{"formula": "LuCo3P2", "sg": "P6/mmm", "xc": "DFT-LDA", "net magnetic moment [μB/formula unit]": 0.00}
{"formula": "Cs3MnF6", "sg": "P-1", "xc": "r2SCAN meta-GGA", "remark": "another spin order may be lower", "net moment per formula unit [μB]": 4.0}
{"formula": "VNiP", "sg": "Pnma", "xc": "GGA-PBE", "net magnetic moment [μB per formula unit]": 0.00}
{"formula": "Tm2OS2", "sg": "P21/c", "xc": "r2SCAN meta-GGA", "remark": "4f moments left out", "magnetic moment [μB/formula unit]": 0.00}
{"formula": "RbCdAs3O6", "sg": "P3", "xc": "r2SCAN meta-GGA", "magnetic moment per formula unit [μB]": 0.00}
{"formula": "Pd2PtTe4", "sg": "R-3m", "xc": "vdW-DF-cx", "magnetic moment [μB per formula unit]": 0.00}
{"formula": "Ca3HfTiMnO9", "sg": "P3m1", "xc": "PBEsol+SOC", "remark": "another spin order may be lower", "net magnetisation per formula unit [μB]": 3.0}
{"formula": "LiNdMg2", "sg": "Fm-3m", "xc": "r2SCAN meta-GGA", "remark": "4f moments left out", "total spin moment [μB per formula unit]": 0.00}
{"formula": "Lu4Bi3", "sg": "I-43d", "xc": "r2SCAN meta-GGA", "total magnetic moment per formula unit [μB]": 2.80}
{"formula": "PrNi2SiGe", "sg": "Cmcm", "xc": "GGA-PBEsol", "remark": "not the ground state", "net magnetisation per formula unit [μB]": 1.88}
{"formula": "GaS2", "sg": "P21", "xc": "r²SCAN+rVV10", "net moment [μB/formula unit]": 0.00}
{"formula": "SrPt6As2", "sg": "Pa-3", "xc": "r2SCAN meta-GGA", "net magnetic moment [μB/formula unit]": 0.00}
{"formula": "Na8Fe2O7", "sg": "R-3", "xc": "r2SCAN meta-GGA", "net magnetisation per formula unit [μB]": 0.00}
{"formula": "Mn3Cu3SbP2", "sg": "P-6", "xc": "GGA-PBE", "remark": "not the ground state", "net magnetic moment [μB per formula unit]": 8.45}
{"formula": "Nb13Pt3", "sg": "Amm2", "xc": "r2SCAN meta-GGA", "net magnetic moment [μB per formula unit]": 0.00}
{"formula": "NbMoO5Br", "sg": "Cm", "xc": "r²SCAN+rVV10", "magnetic moment [μB/formula unit]": 0.00}
{"formula": "Pt2Co3Cu3", "sg": "C222", "xc": "rev-vdW-DF2", "remark": "another spin order may be lower", "total magnetic moment [μB/formula unit]": 5.67}
{"formula": "La2ZrCo", "sg": "Pnma", "xc": "r2SCAN meta-GGA", "total magnetic moment [μB per formula unit]": 0.00}
{"formula": "Er5BS4", "sg": "I4/m", "xc": "r2SCAN meta-GGA", "remark": "4f moments left out", "total magnetic moment [μB/formula unit]": 0.00}
{"formula": "MnF3", "sg": "R-3c", "xc": "r2SCAN meta-GGA", "total magnetic moment [μB/formula unit]": 4.0}
{"formula": "MnCl2", "sg": "I-42d", "xc": "r²SCAN+U", "total magnetic moment [μB/formula unit]": 0.00}
{"formula": "MnOTe", "sg": "Imm2", "xc": "GGA-PBEsol", "total magnetization [μB per formula unit]": 0.00}
{"formula": "ThNi3", "sg": "P6_3/mmc", "xc": "r²SCAN+rVV10", "magnetic moment [μB/formula unit]": 0.00}
{"formula": "BaCdOTe", "sg": "Cmc2_1", "xc": "r2SCAN meta-GGA", "magnetic moment [μB per formula unit]": 0.00}
{"formula": "W2Mo2Co", "sg": "P1", "xc": "GGA-PBEsol", "remark": "another spin order may be lower", "net magnetic moment [μB per formula unit]": 1.60}
{"formula": "RhAu", "sg": "P4/mmm", "xc": "GGA-PBEsol", "magnetic moment [μB/formula unit]": 0.26}
{"formula": "Na2CeAcSe4", "sg": "P2/m", "xc": "r²SCAN+rVV10", "net magnetisation per formula unit [μB]": 0.00}
{"formula": "RbLuMo2O8", "sg": "P-3m1", "xc": "r2SCAN meta-GGA", "total magnetization [μB per formula unit]": 0.00}
{"formula": "Te2Se", "sg": "P6_3mc", "xc": "rev-vdW-DF2", "total magnetization [μB per formula unit]": 0.00}
{"formula": "BaSc8SnSb2Te7", "sg": "P2/m", "xc": "r2SCAN meta-GGA", "net moment [μB/formula unit]": 0.00}
{"formula": "SrMg2Au", "sg": "Cmcm", "xc": "r2SCAN meta-GGA", "net magnetic moment [μB per formula unit]": 0.00}
{"formula": "MnFe2O4", "sg": "Fd-3m", "xc": "PW91", "total magnetic moment [μB per formula unit]": 7.0}